Computed values

We ran PET-MAD-S 1.6 (machine-learned potential) on Al$_2$AsSb (#122) and found that its lowest optical-branch frequency at the BZ center (negative for an imaginary mode) is 78.09 cm-1, its average κ$_L$ at 300 K is 31.20 W/m-K, its κ$_L$ perpendicular to c at 300 K is 31.89 W/m-K, its lattice thermal conductivity κ$_L$ along c at 300 K is 29.81 W/m-K and its κ$_l$,avg (300 K, no isotope scattering) is 31.72 W/m-K.

We ran PET-MAD-S 1.6 (machine-learned potential) on KCdTlCl$_6$ (#149) and found that its lowest optical-branch frequency at the BZ center (negative for an imaginary mode) is 48.00 cm-1.

We ran PET-OMat-S (machine-learned potential) on Ti4InC2P (P-6m2) and found that its lowest optical-branch frequency at the BZ center (negative for an imaginary mode) is 74.45 cm-1.

When L12 VPt$_3$ (+3% strain along the [001] axis, no transverse cell relaxation) is calculated with r2SCAN meta-GGA, the lowest optical-branch frequency at the BZ center (negative for an imaginary mode) is 97.17 cm-1.